We ran DFT (r2SCAN) on Y<sub>3</sub>AlN<sub>4</sub> (R3m, rhombohedral) and found that its conventional cell volume (hexagonal axes, Z = 3) is 391.5 Å³.

When Mn<sub>6</sub>Fe<sub>3</sub>CoGe<sub>6</sub> (P312, trigonal) is calculated with DFT (PBEsol), the volume of the unit cell is 201.8 Å³, the number of atoms in the cell is 16 and the volume per atom is 12.61 Å³.

When CaThNb<sub>2</sub>O<sub>8</sub> (C2, monoclinic) is calculated with DFT (r2SCAN), the unit-cell volume is 313.0 Å³, the number of atoms in the cell is 24 and the volume per atom is 13.04 Å³.

When CaAg<sub>2</sub>Sn<sub>3</sub> (P6/mmm, hexagonal) is calculated with HSEsol, the cell volume V is 149.5 Å³ and the number of formula units Z is 1.

We ran hybrid DFT (HSE06) on bcc elemental potassium and found that its volume of the unit cell (2 atoms) is 150.9 Å³.

When YInMo<sub>2</sub>O<sub>8</sub> (P-3m1, trigonal) is calculated with r²SCAN+U, the unit cell volume is 230.0 Å³ and the number of formula units Z is 1.

We ran PET-MAD-S 1.6 (machine-learned potential) on Ru2Al3 (I4/mmm) and found that its conventional cell volume (10 atoms) is 135.7 Å³ and its volume per atom is 13.57 Å³.

We ran vdW-DF2 on CoSn<sub>8</sub> (P-62m, hexagonal) and found that its cell volume V is 277.7 Å³ and its number of atoms in the cell is 9.

When Hg<sub>3</sub>ZnS<sub>4</sub> (P-43m, cubic) is calculated with PET-OMAD-S (machine-learned potential), the volume of the unit cell is 188.9 Å³ and the number of formula units Z is 1.

When LaHf<sub>2</sub>Al<sub>4</sub> (I4/mmm, tetragonal) is calculated with DFT (r2SCAN), the unit cell volume is 295.2 Å³, the number of formula units Z is 2 and the volume per atom is 21.09 Å³.

When InGa<sub>3</sub>AsSb<sub>3</sub> (Amm2, orthorhombic) is calculated with DFT (LDA), the unit cell volume is 440.7 Å³, the number of atoms in the cell is 16 and the volume per atom is 27.54 Å³.

When tantalum monophosphide (P-6m2, hexagonal) is calculated with vdW-DF-C09, the cell volume V (Z = 1) is 31.27 Å³ and the volume per atom is 15.63 Å³.